Computed values

orthorhombic Rb₂LiAlBi₂ (No. 72), p-type carriers; r2SCAN + spin-orbit coupling (remark: The undoped crystal's own electrons and holes change the coefficient by 10 μV/K or more up to 10¹⁸ per cm³ at 600 K and up to 10¹⁹ at 900 K, and the second set's often at heavier doping and lower temperature too. Those values hang on the gap, and on giving electrons and holes the same relaxation time. r2SCAN usually makes a gap too narrow. HSE06 gives these bands a gap of 0.55 eV); S (300 K, doping 1e+18 cm⁻³): 443 uV/K; S (300 K, doping 1e+19 cm⁻³): 247 uV/K; S (300 K, doping 1e+20 cm⁻³): 68 uV/K
orthorhombic SrCaSn (No. 62); r2SCAN; absolute value of the nuclear quadrupole coupling constant of calcium: 0.775 MHz; highest Ca NQR frequency: 0.165 MHz; principal component of the electric field gradient at the tin site: -2.16 ×10²¹ V/m²; (Vxx − Vyy)/Vzz at the Sn site: 0.97
2H-MoSe₂, carriers: electrons; full matrix elements in PBEsol, on HSE06's bands; mobility of electrons from a full-matrix-element calculation: 82 cm²/(V s)
triclinic Ni₂Mn₃Nb(PO₄)₆ (No. 1); r2SCAN+U shifted to the HSE06 gap; 589 nm refractive index for polarization 55° off the c-axis: 1.85; n(589 nm) at 39° from the a axis: 1.87; n (λ = 589 nm, E at 17° to b): 1.92